DFT results

orthorhombic LaY3PtCu3 (No. 25) by r²SCAN+rVV10 → E_f -0.5 eV per atom
PtSe2O8 (C2/m) by MACE-MPA-0+D3(BJ) (machine-learned potential) → E_f -0.6 eV per atom
monoclinic La4Se5S (No. 6) by r2SCAN → E_f -2.3 eV per atom
rhombohedral Y2NiZnO6 (No. 148) by PBEsol → E_f -2.4 eV per atom
alpha-Ta5Si3 by HSE06+D3 → E_f -0.8 eV per atom; vs expt.: formation enthalpy = -74.7 kcal/mol (298 K)
UCo2P2 (P4/nmm) by PBEsol → E_f -0.9 eV per atom
monoclinic Rb2CdBr4 (No. 11) by r²SCAN+rVV10 → E_f -1.6 eV per atom
antifluorite Li2Te by r2SCAN → E_f -1.2 eV per atom; vs expt.: formation enthalpy = -355.64 kJ/mol (298.15 K)
monoclinic Mg3Ag4Al2 (No. 12) by r2SCAN → E_f -0.1 eV per atom
PtAu2ZrO5 (Pm) by r2SCAN → E_f -1.4 eV per atom
PdCuAu (Cmcm) by r2SCAN → E_f -0.1 eV per atom
rhombohedral Mg4ZnSe5 (No. 160) by SCAN (remark: doubtful: it includes the strain energy of another functional's geometry) → E_f -1.3 eV per atom
MgHf (P-3m1) by r2SCAN → E_f 0.0 eV per atom
Sc2GeTe (I-42d) by vdW-DF2 (remark: doubtful: it includes the strain energy of another functional's geometry) → E_f -0.7 eV per atom
K2Te3 (Pnma) by r²SCAN+rVV10 → E_f -0.9 eV per atom
monoclinic KTlAs2 (No. 6) by r²SCAN+rVV10 → E_f -0.3 eV per atom
hexagonal HfSi (No. 194) by SevenNet-l3i5 (machine-learned potential) → E_f 0.0 eV per atom; vs expt.: HfSi (Pnma): formation enthalpy = -0.737 eV/atom (298 K)
triclinic MgSn2VO6 (No. 2) by r²SCAN+U → E_f -2.2 eV per atom
CrCl2F4 (C2/m) by r²SCAN+rVV10 → E_f -2.0 eV per atom
Mn2Ge2O7 (C2/m) by r²SCAN+U → E_f -1.9 eV per atom
tetragonal VCr2Rh9 (No. 123) by r2SCAN → E_f -0.2 eV per atom
defect chalcopyrite HgIn2Te4 by vdW-DF2 → E_f -0.2 eV per atom
BaAl2GaSi (I4mm) by PET-MAD-S 1.6 (machine-learned potential) → E_f -0.4 eV per atom
monoclinic BaSrAg4Pd2 (No. 12), m/n superlattice, m = 2, n = 2 by PET-OMAD-S (machine-learned potential) → E_f -0.3 eV per atom
orthorhombic NbVO5 (No. 62) by r²SCAN+D3(BJ) (remark: doubtful: it includes the strain energy of another functional's geometry) → E_f -2.7 eV per atom
tetragonal Sc2MgRh4Al (No. 123) by r2SCAN → E_f -1.0 eV per atom
tetragonal Al2PtPd (No. 123) by PBEsol → E_f -0.9 eV per atom
triclinic K(HNO3)2(NO3) (No. 1), spin-unpolarized by r²SCAN+rVV10 → E_f -0.7 eV per atom
monoclinic Rb2Sm2PaTe6 (No. 12) by r²SCAN+rVV10 → E_f -1.5 eV per atom
Li4RaB2N4 (C2/c) by r2SCAN → E_f -1.0 eV per atom
cubic VWMoRu (No. 216) by OFR2 → E_f -0.1 eV per atom
monoclinic YSc3Al4Pb4 (No. 8) by r²SCAN+rVV10 (remark: doubtful: it includes the strain energy of another functional's geometry) → E_f -0.3 eV per atom